Calculated properties

Within r2SCAN+rVV10, Fr2AgSbI6 [Fm-3m] is found to have a nearest-neighbour Ag–I distance of 2.96 Å, a nearest-neighbour Sb–I distance of 3.00 Å and a nearest-neighbour Fr–I distance of 4.22 Å.
Within r2SCAN+U+rVV10, AuCoF6 [P-1] is found to have a nearest-neighbour Co–F distance of 1.76 Å and a nearest-neighbour Au–F distance of 1.94 Å.
Within r2SCAN meta-GGA, RuTcTi2 [Fm-3m] is found to have a nearest-neighbour Ti–Ru distance of 2.66 Å and a nearest-neighbour Ti–Tc distance of 2.66 Å.
Ni3MnSe8 [R-3m] was studied in r2SCAN+rVV10, where its nearest-neighbour Ni–Se distance equals 2.37 Å and its nearest-neighbour Mn–Se distance equals 2.44 Å.
InCrSc2C [P4/mmm] was studied in r2SCAN meta-GGA, where its nearest-neighbour Cr–C distance equals 2.06 Å, its nearest-neighbour Sc–C distance equals 2.27 Å and its nearest-neighbour Sc–In distance equals 3.07 Å.
Within r2SCAN meta-GGA, BiLiRb2F6 [Fm-3m] is found to have a nearest-neighbour Li–F distance of 2.08 Å, a nearest-neighbour Bi–F distance of 2.26 Å and a nearest-neighbour Rb–F distance of 3.06 Å.
C10H8Cl2N8Zn [Cc] was studied in r2SCAN+rVV10, where its nearest-neighbour N–H distance equals 1.06 Å, its nearest-neighbour C–H distance equals 1.08 Å, its nearest-neighbour C–N distance equals 1.33 Å, its nearest-neighbour Zn–N distance equals 2.02 Å and its nearest-neighbour Zn–Cl distance equals 2.22 Å.
Within r2SCAN meta-GGA, AgPd2RhBa8 [P2/m] is found to have a nearest-neighbour Ba–Rh distance of 3.07 Å, a nearest-neighbour Ba–Pd distance of 3.16 Å and a nearest-neighbour Ba–Ag distance of 3.32 Å.
HfCrAl5 [P4/mmm] was studied in r2SCAN meta-GGA, where its nearest-neighbour Cr–Al distance equals 2.52 Å, its nearest-neighbour spacing d(Al–Al) equals 2.80 Å and its nearest-neighbour Hf–Al distance equals 2.89 Å.
Cr3K2O10 [P21/c] was studied in r2SCAN meta-GGA, where its nearest-neighbour Cr–O distance equals 1.58 Å and its nearest-neighbour K–O distance equals 2.71 Å.
ErTmF6 [Fm-3m] was studied in r2SCAN meta-GGA, where its nearest-neighbour Tm–F distance equals 2.13 Å and its nearest-neighbour Er–F distance equals 2.15 Å.
Within r2SCAN+rVV10, PuNpKCl6 [P-31c] is found to have a nearest-neighbour Np–Cl distance of 2.77 Å, a nearest-neighbour Pu–Cl distance of 2.82 Å and a nearest-neighbour K–Cl distance of 3.10 Å.
Cu3MgTe4 [P-43m] was studied in r2SCAN meta-GGA, where its nearest-neighbour Cu–Te distance equals 2.61 Å and its nearest-neighbour Mg–Te distance equals 2.75 Å.
Within r2SCAN+rVV10, Gd3CI3 [P21/m] is found to have a nearest-neighbour Gd–C distance of 2.40 Å and a nearest-neighbour Gd–I distance of 3.09 Å.
Within r2SCAN+rVV10, ThBaSb2 [R-3m] is found to have a nearest-neighbour Th–Sb distance of 3.20 Å and a nearest-neighbour Ba–Sb distance of 3.50 Å.
Rb3VS3 [P21/c] was studied in r2SCAN+rVV10, where its nearest-neighbour V–S distance equals 2.27 Å and its nearest-neighbour Rb–S distance equals 3.23 Å.